Zn2HoTbAs2O2 in P4mm | r2SCAN meta-GGA | distance to the next conduction band: 0.06 eV | hole mass: 0.40 m_e | hole density of states mass: 2.7 m_e | effective density of valence states at 300 K: 1.1e+20 per cm³
Mg3Te2S in Cc | r2SCAN meta-GGA | lattice constant a: 7.576 Å | lattice constant b: 13.15 Å | lattice constant c: 7.542 Å | density: 3.369 g/cm³ | mean distance to the nearest neighbour: 2.578 Å | β of the conventional cell: 109.1 °
melt-quenched amorphous Si21.2Ba9.5Zr5.8O63.5 | r²SCAN+rVV10 (remark: a learned potential made the glass; this method failed its lab check; its conductivities tend to be low) | Allen-Feldman thermal conductivity (600 K): 0.649 W/(m K)
Tb2Te4O11 in C2/c | r2SCAN meta-GGA | highest phonon frequency: 817 cm-1 | highest longitudinal phonon frequency at gamma: 817 cm-1 | mean phonon frequency: 328 cm-1 | Debye temperature of the mean phonon frequency: 628 K | widest phonon gap: 81 cm-1 | zero point energy: 60.9 meV/atom
IrMn5 in Cmmm, (010) surface plane | r2SCAN meta-GGA | surface energy: 1.70 J/m2
In3AsTeSe2 in Cm, valence-band holes | HSE06 + spin-orbit coupling | Seebeck coefficient at 900 K (doping 1e+18 per cm³): 648 μV/K | Seebeck coefficient at 900 K (doping 1e+19 per cm³): 459 μV/K | Seebeck coefficient at 900 K (doping 1e+20 per cm³): 264 μV/K | Seebeck coefficient at 900 K (doping 1e+21 per cm³): 85 μV/K
CeCoSi2 in Cmcm | r2SCAN meta-GGA | calculated band gap: 0.00 eV
CuAg in P4/mmm | PET-OMAD-S (machine-learned potential) | energy of formation: 0.10 eV/atom
Fr3SbTe4 in I-43m | HSE06 hybrid DFT | calculated least direct gap: 1.60 eV
Cr2W3 in P4/mmm | r2SCAN meta-GGA | states at the Fermi level per eV per atom of its element (W 5d): 0.26 | states at the Fermi level per eV per atom of its element (Cr 3d): 0.60
NbCo in Pnma | OFR2 | density of states within about 0.4 eV of the Fermi level: 1.049 states/eV per atom
AlBiO3 in R-3c | r²SCAN shifted to the HSE06 gap | onset of direct absorption at 1 per μm: 3.69 eV | calculated onset above band gap: 0.12 eV | onset of direct absorption at 10 per μm: 3.85 eV | direct absorption at 589 nm: 0.00 per μm | efficiency of an ideal solar cell 0.5 μm thick by direct absorption: 0.6 %